PET-OMat-S (machine-learned potential) predicts that Nb3W2Mo2 [R-3m] has a unit cell volume (hexagonal axes, 21 atoms) of 353.2 Å³.
DFT (LDA) gives SrAgAs [P63/mmc, no. 194] a unit cell volume of 139.7 Å³, a number of atoms in the cell of 6 and a volume per atom of 23.28 Å³.
PET-OMat-S (machine-learned potential) gives RuNiSi2 [P21, no. 4] a unit cell volume (Z = 2) of 98.04 Å³.
HSE06+D3 predicts that C15 HfCo2 [Fd-3m, no. 227] has a unit cell volume (Z = 8) of 325.0 Å³.
DFT-r2SCAN predicts that NaLi2Nb3Rh3In3 [Imm2, no. 44] has a unit cell volume (Z = 2) of 387.9 Å³ and a volume per atom of 16.16 Å³.
DFT-r2SCAN predicts that ScFe3Co4 [Im-3m] has a unit cell volume of 196.0 Å³, a number of formula units Z of 2 and a volume per atom of 12.25 Å³.
r2SCAN+U predicts that KMoO3 [Pm-3m, no. 221] has a unit cell volume (Z = 1) of 60.65 Å³ and a volume per atom of 12.13 Å³.
DFT-PBEsol predicts that Mg3ZnPb2S4Se2 [P1, no. 1] has a unit cell volume of 311.3 Å³ and a number of formula units Z of 1.